r²SCAN with HSE06 band edges predicts that interstitial F in GaF3 (R-3c) has a zero-phonon line energy E_ZPL for capture of an electron by the defect with charge 0 of 3.91 eV, a lattice relaxation energy for electron capture by the 0 charge state of 3.36 eV, a mean phonon energy Eph for capture of an electron by the 0 charge state of 36 meV, a HR factor S, lower limit (e⁻ capture, charge state 0) of 94.7 and a classical electron capture barrier for charge state 0 of 0.02 eV.

r²SCAN with HSE06 band edges predicts that Yb substituting for Mg (Yb_Mg) in ordered MgSe0.5S0.5 (R-3m) has a zero-phonon line energy E_ZPL for capture of an electron by the defect with charge +1 of 1.62 eV, a lattice relaxation energy for electron capture by the +1 charge state of 0.37 eV, a mean phonon energy Eph for capture of an electron by the +1 charge state of 35 meV, a HR factor S, lower limit (e⁻ capture, charge state +1) of 10.5, a classical electron capture barrier for charge state +1 of 1.06 eV and a luminescence peak if a centre of charge +1 captures an electron radiatively of 1.25 eV.

r²SCAN with HSE06 band edges predicts that F substituting for O (F_O) in ordered Hf0.25Ti0.75O2 (P-1) (Wyckoff site 2i, x = 0.42, y = 0.63, z = 0.65) (remark: further charges may be stable) has a zero-phonon energy for hole capture at a centre of charge 0 of 3.42 eV, a relaxation energy for hole capture in charge state 0 of 0.59 eV, an average phonon energy ⟨ħω⟩ for hole trapping at a defect of charge 0 of 80 meV, a lower bound on the Huang–Rhys factor S for hole capture in charge state 0 of 7.4, a classical barrier for nonradiative hole capture in charge state 0 of 3.39 eV and a vertical emission energy for radiative hole capture by the 0 state of 2.83 eV.

r²SCAN+rVV10 with HSE06 band edges predicts that P vacancy in Ca6Bi2AsP (P21/c) has a zero-phonon line energy E_ZPL for capture of an electron by the defect with charge +2 of 0.83 eV, a lattice relaxation energy for electron capture by the +2 charge state of 0.31 eV, a mean phonon energy Eph for capture of an electron by the +2 charge state of 21 meV, a HR factor S, lower limit (e⁻ capture, charge state +2) of 14.5, a classical electron capture barrier for charge state +2 of 0.21 eV and a luminescence peak if a centre of charge +2 captures an electron radiatively of 0.51 eV.

r²SCAN with HSE06 band edges gives Cl substituting for O (Cl_O) in In(SeO3)(OH) (P-1) (Wyckoff site 2i, x = 0.35, y = 0.88, z = 0.31) a zero-phonon energy for hole capture at a centre of charge 0 of 3.15 eV, a relaxation energy for hole capture in charge state 0 of 2.05 eV, an average phonon energy ⟨ħω⟩ for hole trapping at a defect of charge 0 of 40 meV, a lower bound on the Huang–Rhys factor S for hole capture in charge state 0 of 51.0, a classical barrier for nonradiative hole capture in charge state 0 of 0.15 eV and a vertical emission energy for radiative hole capture by the 0 state of 1.09 eV.

r²SCAN with HSE06 band edges gives Cl substituting for F (Cl_F) in hexagonal tungsten bronze-type AlF3 (Wyckoff position 16h (0.18, 0.11, 0.53)) a zero-phonon line energy E_ZPL for capture of an electron by the defect with charge +1 of 7.90 eV, a lattice relaxation energy for electron capture by the +1 charge state of 2.94 eV, a mean phonon energy Eph for capture of an electron by the +1 charge state of 44 meV, a HR factor S, lower limit (e⁻ capture, charge state +1) of 66.7, a classical electron capture barrier for charge state +1 of 2.09 eV and a luminescence peak if a centre of charge +1 captures an electron radiatively of 4.96 eV.

r²SCAN with HSE06 band edges gives N substituting for O (N_O) in BaSiO3 (P212121) (at (0.18, 0.28, 0.54), Wyckoff 4a) a zero-phonon line energy E_ZPL for capture of an electron by the defect with charge 0 of 4.02 eV, a lattice relaxation energy for electron capture by the 0 charge state of 1.21 eV, a mean phonon energy Eph for capture of an electron by the 0 charge state of 77 meV, a HR factor S, lower limit (e⁻ capture, charge state 0) of 15.7, a classical electron capture barrier for charge state 0 of 1.64 eV and a luminescence peak if a centre of charge 0 captures an electron radiatively of 2.82 eV.

r²SCAN+rVV10 with HSE06 band edges predicts that an Ag-on-Au antisite (Ag_Au) in AgAuCl4 (C2/c) (remark: further charges may be stable) has a zero-phonon energy for hole capture at a centre of charge -1 of 1.27 eV, a relaxation energy for hole capture in charge state -1 of 0.37 eV, an average phonon energy ⟨ħω⟩ for hole trapping at a defect of charge -1 of 20 meV, a lower bound on the Huang–Rhys factor S for hole capture in charge state -1 of 18.2, a classical barrier for nonradiative hole capture in charge state -1 of 0.55 eV and a vertical emission energy for radiative hole capture by the -1 state of 0.90 eV.

DFT-HSE06 predicts that Cr substituting for Zr (Cr_Zr) in ordered Hf0.5Zr0.5O2 (Cmmm) has a zero-phonon line energy E_ZPL for capture of an electron by the defect with charge 0 of 4.11 eV, a lattice relaxation energy for electron capture by the 0 charge state of 1.08 eV, a mean phonon energy Eph for capture of an electron by the 0 charge state of 79 meV, a HR factor S, lower limit (e⁻ capture, charge state 0) of 13.7, a classical electron capture barrier for charge state 0 of 2.11 eV and a luminescence peak if a centre of charge 0 captures an electron radiatively of 3.02 eV.

r²SCAN with HSE06 band edges gives a Ga-on-Bi antisite (Ga_Bi) in Ca2BiGaO6 (P21/c) a zero-phonon energy for hole capture at a centre of charge 0 of 1.44 eV, a relaxation energy for hole capture in charge state 0 of 0.80 eV, a classical barrier for nonradiative hole capture in charge state 0 of 0.13 eV and a vertical emission energy for radiative hole capture by the 0 state of 0.64 eV.

r²SCAN with HSE06 band edges predicts that a Ba-on-Sn antisite (Ba_Sn) in K2NiF4-type Ba2SnO4 has a zero-phonon line energy E_ZPL for capture of an electron by the defect with charge -1 of 2.04 eV, a lattice relaxation energy for electron capture by the -1 charge state of 0.55 eV, a mean phonon energy Eph for capture of an electron by the -1 charge state of 58 meV, a classical electron capture barrier for charge state -1 of 1.00 eV, a luminescence peak if a centre of charge -1 captures an electron radiatively of 1.49 eV and a FWHM at 300 K of the luminescence from electron capture by a centre of charge -1 of 0.47 eV.

r²SCAN with HSE06 band edges predicts that Cl on O's site in SrCrO4 (I41/a) (remark: further charges may be stable) has a zero-phonon energy for hole capture at a centre of charge 0 of 2.15 eV, a relaxation energy for hole capture in charge state 0 of 0.82 eV, an average phonon energy ⟨ħω⟩ for hole trapping at a defect of charge 0 of 78 meV, a lower bound on the Huang–Rhys factor S for hole capture in charge state 0 of 10.5, a classical barrier for nonradiative hole capture in charge state 0 of 0.55 eV and a vertical emission energy for radiative hole capture by the 0 state of 1.34 eV.

r²SCAN with HSE06 band edges predicts that an interstitial Ta atom (Ta_i) in β-Si3N4 (P63/m) has a zero-phonon energy for hole capture at a centre of charge +1 of 3.12 eV, a relaxation energy for hole capture in charge state +1 of 0.70 eV, an average phonon energy ⟨ħω⟩ for hole trapping at a defect of charge +1 of 84 meV, a classical barrier for nonradiative hole capture in charge state +1 of 2.11 eV, a vertical emission energy for radiative hole capture by the +1 state of 2.43 eV and a spectral width of the emission at T = 300 K (h⁺ capture, initial q = +1) of 0.59 eV.

r²SCAN with HSE06 band edges gives interstitial O (O_i) in BaZrO3 (I4/mcm) (remark: further charges may be stable) a zero-phonon energy for hole capture at a centre of charge -2 of 2.39 eV, a relaxation energy for hole capture in charge state -2 of 1.37 eV, a vertical emission energy for radiative hole capture by the -2 state of 1.02 eV and a spectral width of the emission at T = 300 K (h⁺ capture, initial q = -2) of 0.69 eV.

r²SCAN+rVV10 with HSE06 band edges gives As on Se's site in CuP2Se (Pbca) a zero-phonon line energy E_ZPL for capture of an electron by the defect with charge 0 of 0.75 eV, a lattice relaxation energy for electron capture by the 0 charge state of 0.13 eV, a mean phonon energy Eph for capture of an electron by the 0 charge state of 19 meV, a HR factor S, lower limit (e⁻ capture, charge state 0) of 7.1, a classical electron capture barrier for charge state 0 of 0.72 eV and a luminescence peak if a centre of charge 0 captures an electron radiatively of 0.62 eV.

r²SCAN with HSE06 band edges gives Ba vacancy in BaBi2B4O10 (P21/c) (remark: further charges may be stable) a zero-phonon line energy E_ZPL for capture of an electron by the defect with charge -1 of 3.40 eV, a lattice relaxation energy for electron capture by the -1 charge state of 1.15 eV, a mean phonon energy Eph for capture of an electron by the -1 charge state of 94 meV, a classical electron capture barrier for charge state -1 of 1.10 eV, a luminescence peak if a centre of charge -1 captures an electron radiatively of 2.25 eV and a FWHM at 300 K of the luminescence from electron capture by a centre of charge -1 of 0.80 eV.

r²SCAN+rVV10 with HSE06 band edges gives a P vacancy (V_P) in ordered In0.875Al0.125P (F-43m) (on the 16e position, fractional coordinates 0.88, 0.88, 0.88) a zero-phonon energy for hole capture at a centre of charge 0 of 1.05 eV, a relaxation energy for hole capture in charge state 0 of 0.29 eV, an average phonon energy ⟨ħω⟩ for hole trapping at a defect of charge 0 of 19 meV, a lower bound on the Huang–Rhys factor S for hole capture in charge state 0 of 15.3, a classical barrier for nonradiative hole capture in charge state 0 of 0.50 eV and a vertical emission energy for radiative hole capture by the 0 state of 0.76 eV.

r²SCAN+rVV10 with HSE06 band edges gives a Cs-on-Hg antisite (Cs_Hg) in CsLiHgS2 (Cmme) a zero-phonon line energy E_ZPL for capture of an electron by the defect with charge 0 of 1.49 eV, a lattice relaxation energy for electron capture by the 0 charge state of 0.77 eV, a mean phonon energy Eph for capture of an electron by the 0 charge state of 23 meV, a classical electron capture barrier for charge state 0 of 0.17 eV, a luminescence peak if a centre of charge 0 captures an electron radiatively of 0.73 eV and a FWHM at 300 K of the luminescence from electron capture by a centre of charge 0 of 0.48 eV.

r²SCAN with HSE06 band edges predicts that an interstitial H atom (H_i) in RbMoO3(IO3) (Pna21) has a zero-phonon energy for hole capture at a centre of charge 0 of 2.70 eV, a relaxation energy for hole capture in charge state 0 of 0.88 eV, a vertical emission energy for radiative hole capture by the 0 state of 1.82 eV and a spectral width of the emission at T = 300 K (h⁺ capture, initial q = 0) of 0.71 eV.

DFT-HSE06 predicts that an interstitial C atom (C_i) in 2H-WSe2 has a zero-phonon energy for hole capture at a centre of charge -1 of 0.87 eV, a relaxation energy for hole capture in charge state -1 of 0.58 eV, an average phonon energy ⟨ħω⟩ for hole trapping at a defect of charge -1 of 18 meV, a lower bound on the Huang–Rhys factor S for hole capture in charge state -1 of 32.1 and a classical barrier for nonradiative hole capture in charge state -1 of 0.04 eV.

r²SCAN+rVV10 with HSE06 band edges predicts that an interstitial H atom (H_i) in 2H-MoS2 (P63/mmc) has a zero-phonon energy for hole capture at a centre of charge 0 of 0.98 eV, a relaxation energy for hole capture in charge state 0 of 0.54 eV, a vertical emission energy for radiative hole capture by the 0 state of 0.44 eV and a spectral width of the emission at T = 300 K (h⁺ capture, initial q = 0) of 0.44 eV.

r²SCAN with HSE06 band edges gives interstitial Co in MgO (Fm-3m) (remark: further charges may be stable) a zero-phonon line energy E_ZPL for capture of an electron by the defect with charge +2 of 3.81 eV, a lattice relaxation energy for electron capture by the +2 charge state of 1.52 eV, a mean phonon energy Eph for capture of an electron by the +2 charge state of 74 meV, a classical electron capture barrier for charge state +2 of 0.86 eV, a luminescence peak if a centre of charge +2 captures an electron radiatively of 2.29 eV and a FWHM at 300 K of the luminescence from electron capture by a centre of charge +2 of 0.84 eV.

r²SCAN with HSE06 band edges predicts that Mg on In's site in CrVO4-type InPO4 (Cmcm) (remark: further charges may be stable) has a zero-phonon line energy E_ZPL for capture of an electron by the defect with charge 0 of 2.92 eV, a lattice relaxation energy for electron capture by the 0 charge state of 1.44 eV, a mean phonon energy Eph for capture of an electron by the 0 charge state of 92 meV, a HR factor S, lower limit (e⁻ capture, charge state 0) of 15.7, a classical electron capture barrier for charge state 0 of 0.39 eV and a luminescence peak if a centre of charge 0 captures an electron radiatively of 1.49 eV.

r²SCAN with HSE06 band edges predicts that F substituting for O (F_O) in BaCu2O2 (I41/amd) has a zero-phonon energy for hole capture at a centre of charge 0 of 1.70 eV, a relaxation energy for hole capture in charge state 0 of 0.68 eV, an average phonon energy ⟨ħω⟩ for hole trapping at a defect of charge 0 of 25 meV, a lower bound on the Huang–Rhys factor S for hole capture in charge state 0 of 26.9, a classical barrier for nonradiative hole capture in charge state 0 of 0.38 eV and a vertical emission energy for radiative hole capture by the 0 state of 1.02 eV.